Computed values

[r2SCAN meta-GGA] CeCdPN (R-3m): ΔE(VB1–VB2) = 0.00 eV
[r2SCAN+U] KEuMnO₃ (Cmcm): electron effective mass along c = 4.5 m_0, me* along a = 21 m_0
[r2SCAN meta-GGA] Sc2Ga2Al (P4/mbm): Ga quadrupolar coupling magnitude = 27.6 MHz, max. NQR freq. (Ga) = 14.5 MHz, principal EFG component Vzz at the Al site = 0.08 ×10²¹ V/m², Al quadrupolar asymmetry parameter ηQ = 0.00, Al quadrupolar coupling magnitude = 0.266 MHz, max. NQR freq. (Al) = 0.080 MHz
[r2SCAN meta-GGA] YCoZn (Amm2): Y 4d contribution to N(EF) in states per eV per Y atom = 0.71, Co 3d contribution to N(EF) in states per eV per Co atom = 0.71, Zn 3d contribution to N(EF) in states per eV per Zn atom = 0.013
[r2SCAN meta-GGA] Nb13In2 (P-1): ΔHf = -0.02 eV atom⁻¹
[DFT-LDA] PuTl₃ (Pm-3m), under biaxial strain of +4.5% in the (111) plane: total magnetic moment per atom = 0.00 Bohr magnetons per atom
[r2SCAN meta-GGA] alpha-MgH2 (P42/mnm): ΔHf = -0.27 eV atom⁻¹; vs observed: formation enthalpy -0.26 eV/atom (rutile)
[r2SCAN meta-GGA] IrPt₃B₂ (C2/m): reflectance (λ = 450 nm) = 48 %, reflectance (λ = 550 nm) = 51 %, reflectance (λ = 633 nm) = 53 %, reflectance (λ = 650 nm) = 54 %
[r2SCAN meta-GGA] cubic ZrO₂: dω/dP of the highest-frequency phonon = 3.3 cm-1/GPa, Grüneisen parameter of the highest-frequency mode = 1.48, minimum Grüneisen coefficient of vibrational modes with wavenumbers of at least 50 cm-1 = 1.48, elastic bulk modulus = 257 GPa; vs observed: ZrO2 (cubic, Fm-3m): bulk modulus 239 GPa (film, nanostructure, nanocrystalline, 5-10 nm grains, stabilizer-free, derived from indentation, nanoindentation)
[r2SCAN meta-GGA] scheelite-type CaMoO₄ (I4₁/a): volumetric mass density = 4.28 g/cm^3, energy above the convex hull of competing phases = -184 meV/atom, atomization energy per atom = 5.92 eV atom⁻¹; vs observed: density 4.22 g/cm³ (powellite)
[HSE06 hybrid DFT] BeZn₄Se₂Te₃ (Cm), under 3 GPa pressure: cell volume per atom = 24.0 Å³/atom
[r2SCAN+rVV10] U₃Bi₄ (I-43d): N(EF) = 0.78 per eV per atom